Calculated properties

amorphous hafnium silicon zirconium oxynitride (Hf0.77Si0.15Zr0.08O1.405N0.396)
functional: r2SCAN+rVV10
remark: a learned potential made the glass; this method failed its lab check; its conductivities tend to be low
κ at 300 K in the Allen-Feldman model: 0.717 W/mK
heat diffusivity at 300 K: 0.306 mm²/s

a-Ti0.5Zr0.35Ta0.15Ox
functional: r2SCAN+rVV10
remark: a learned potential made the glass; this method failed its lab check; its conductivities tend to be low
κ at 300 K in the Allen-Feldman model: 1.02 W/mK
heat diffusivity at 300 K: 0.396 mm²/s

a-Zn0.65Zr0.28Ga0.07Ox
functional: r2SCAN+rVV10
remark: a learned potential made the glass; this method failed its lab check; its conductivities tend to be low
κ at 300 K in the Allen-Feldman model: 0.899 W/mK
heat diffusivity at 300 K: 0.333 mm²/s

a-As0.38Se0.33Si0.29
functional: r2SCAN+rVV10
remark: a learned potential made the glass; this method failed its lab check; its conductivities tend to be low
κ at 300 K in the Allen-Feldman model: 0.170 W/mK
heat diffusivity at 300 K: 0.125 mm²/s

a-Si0.38Se0.33As0.29
functional: r2SCAN+rVV10
remark: a learned potential made the glass; this method failed its lab check; its conductivities tend to be low
κ at 300 K in the Allen-Feldman model: 0.178 W/mK
heat diffusivity at 300 K: 0.132 mm²/s